- Cs₃SiTe₃ [C2/m]: r²SCAN+rVV10 mean electron effective mass 0.62 m_e
- Li₂GeTe₃ [P1]: DFT-PBEsol mean electron effective mass 0.50 m_e
- MnF2·2H2O [C2/m]: r²SCAN+U+rVV10 mean electron effective mass 0.52 m_e
- KNaCmTaO₅ [P4/nmm]: DFT-r2SCAN mean electron effective mass 1.10 m_e